Simulation summary

At the r²SCAN+rVV10 level, RbC4O3SF9 in P21/c shows a S NQCC (absolute value) of 3.53 MHz and a highest S NQR frequency of 1.77 MHz.
According to r2SCAN meta-GGA, Sr16Cu8O16(BO3)(CO3)7 in P1 has a dNN(C–O) of 1.28 Å, a dNN(B–O) of 1.37 Å, a dNN(Cu–O) of 1.91 Å and a dNN(Sr–O) of 2.41 Å.
According to r2SCAN meta-GGA, Sc2ZrNiAu2Al3 in Amm2 (remark: metallic, and in good metals electrons carry most of the heat) has a ratio of bulk to shear moduli (K/G) of 2.56, a speed of sound (longitudinal) of 5.05 km s⁻¹, a transverse speed of sound of 2.56 km s⁻¹, a Debye-averaged speed of sound of 2.87 km s⁻¹, a Debye temperature of 328 K and a lower limit of lattice thermal conductivity of 0.84 W/m·K.
According to HSE06 hybrid DFT, Ca3MgBr2Cl6 in C2/m has a theoretical Eg^dir of 5.89 eV and a theoretical band gap including spin-orbit coupling of 5.83 eV.
According to r2SCAN meta-GGA, the Ni2FeO4 (111) surface in Fd-3m (half a layer of Ni termination above Fe) has a tensile surface stress τ averaged over in-plane directions of -0.4 N/m.
At the DFT-LDA level, the pyrite-type PbO2 (110) surface (5.7 Å thick film) shows a CBM depth below vacuum of 6.77 eV.
According to r²SCAN shifted to the HSE06 gap + spin-orbit coupling, Cs2AcBiSe4 in P2/m has a long-wavelength refractive index of 2.59, an ε_inf of 6.72, a n(589 nm) of 3.16, a long-wavelength Δn of 0.219, a birefringence at a wavelength of 589 nm of 0.586 and an energy at which direct absorption first reaches 1 per micrometre of 2.11 eV.
At the r²SCAN+rVV10 level, Cs8I3Br5 in R-3m shows an atomic volume of 50.5 A^3/atom.
According to r2SCAN meta-GGA, Ca3Au2Sb in P-3m1 has a bulk modulus B of 45 GPa.
According to a learned potential, a-Si–As–Se (5 at.% Si, 17 at.% As and 78 at.% Se) has a density of 4.028 g/cm³, a number density of 32.029 atoms/nm³ and a mean number of nearest neighbours per atom of 2.272.
According to PBEsol+DMFT at 600 K, MnV2O4 in Fd-3m has a magnetic-ion PDOS normalized to the total DOS at the poorer DMFT gap edge (0 when the gap is absent or determined by a wide band) of 85 % and a site-averaged persistent magnetic moment μ_Mn in DMFT of 4.80 μB.
At the r2SCAN meta-GGA level, the LaNi3Ge2 (10-14) surface in P63/mmc (without spin polarization) shows an E_vac − EF of 3.83 eV.
At the r²SCAN+U+rVV10 level, Mn2BrF3 in P-3m1 shows a fully spin-polarised energy range at the top of the valence band of 1.64 eV and a width of the fully spin-polarized energy window above the CBM of 0.58 eV.
According to r2SCAN meta-GGA, SrTb2O4 in Pnma (T/K = 600) has an a-axis lattice thermal conductivity of a single 100 nm grain of 1.4 W/m·K, a b-axis κph within one 100 nm crystallite of 2.8 W/m·K and a lattice thermal conductivity along the c axis within a single 100 nm grain of 1.3 W/m·K.
At the r²SCAN+D3(BJ) level, substitutional bismuth on the tellurium site (site 2 of 3) in Mo4S2Se3Te3 in P1 (1/6 substitution) shows a substitution energy of 1.37 eV.
At the r²SCAN+rVV10 level, BaAg3Te3 in P63/m shows a bare plasma frequency ωpl of 1.87 eV, a r.m.s. Fermi speed of 2.69 ×10⁵ m/s, a figure of merit ρ0λ of 39.6 ×10⁻¹⁶ Ω m², a lowest plasma frequency ωp of 1.54 eV, a largest principal plasma frequency of 2.41 eV and a ρλ product along the best axis of 24.2 ×10⁻¹⁶ Ω m².